{"formula": "ZnPtO2", "sg": "No. 53", "xc": "r2SCAN", "unit-cell volume (8 atoms) [Å³]": 98.16}
{"formula": "Ta6MoN7", "sg": "No. 174", "xc": "r2SCAN", "conventional cell volume [Å³]": 149.4, "number of atoms in the cell": 14, "volume per atom [Å³]": 10.67}
{"formula": "VFeP", "sg": "Pnma", "xc": "r2SCAN", "volume of the conventional unit cell [Å³]": 135.2, "number of formula units Z": 4}
{"formula": "lonsdaleite (carbon)", "xc": "PBE", "volume of the unit cell [Å³]": 22.84, "number of atoms in the cell": 4, "volume per atom [Å³]": 5.711}
{"formula": "Mg2ScPd2", "sg": "No. 12", "xc": "MACE-MPA-0 (machine-learned potential)", "unit-cell volume [Å³]": 180.4, "number of atoms in the cell": 10}
{"formula": "MgNiAl2", "sg": "No. 63", "xc": "PET-OMAD-S (machine-learned potential)", "unit cell volume (16 atoms) [Å³]": 247.8, "volume per atom [Å³]": 15.48}
{"formula": "Hf3Te2", "sg": "No. 139", "xc": "optPBE-vdW", "unit-cell volume (Z = 2) [Å³]": 257.5}
{"formula": "delta-lithium metaaluminate", "xc": "PBEsol", "unit cell volume [Å³]": 125.2, "number of formula units Z": 4, "volume per atom [Å³]": 7.823}